{"formula": "Fr2Cu2TiTe4", "sg": "C222, No. 21", "xc": "r²SCAN+rVV10", "unit-cell volume [Å³]": 590.6, "number of atoms in the cell": 18}
{"formula": "ScAuPd4", "sg": "F-43m", "xc": "PET-OMat-S (machine-learned potential)", "conventional cell volume [Å³]": 407.7, "number of formula units Z": 4, "volume per atom [Å³]": 16.99}
{"formula": "fcc silver", "xc": "EAM (force field)", "unit cell volume (4 atoms) [Å³]": 68.40}
{"formula": "Ba3Au2O6", "sg": "Pmmm", "xc": "r²SCAN+rVV10", "volume of the conventional unit cell [Å³]": 196.9, "number of atoms in the cell": 11}
{"formula": "Sn5S2SeTe2", "sg": "R-3m", "xc": "PBEsol", "cell volume (hexagonal axes, 30 atoms) [Å³]": 809.0}
{"formula": "KCo2In9", "sg": "P6/mmm, No. 191", "xc": "PET-MAD-S 1.6 (machine-learned potential)", "cell volume [Å³]": 280.5, "number of formula units Z": 1}
{"formula": "MnPdGe2", "sg": "P21/m", "xc": "r2SCAN", "volume of the unit cell [Å³]": 1290, "number of formula units Z": 20}
{"formula": "Ca3AlAsO3", "sg": "P6_3/mmc, No. 194", "xc": "BLYP", "conventional cell volume (Z = 2) [Å³]": 333.0}
{"formula": "HfRuCoAl", "sg": "F-43m, No. 216", "xc": "PBEsol", "volume of the unit cell [Å³]": 225.6, "number of formula units Z": 4}
{"formula": "1T-niobium disulfide", "xc": "r²SCAN+D3(BJ)", "volume of the unit cell (3 atoms) [Å³]": 57.51}
{"formula": "Zn2Sn2GeO8", "sg": "C2, No. 5", "xc": "PBEsol", "volume of the unit cell [Å³]": 304.4, "number of formula units Z": 2}
{"formula": "Li2CrF5", "sg": "C2/m, No. 12", "xc": "r²SCAN+U", "unit cell volume [Å³]": 177.0, "number of atoms in the cell": 16}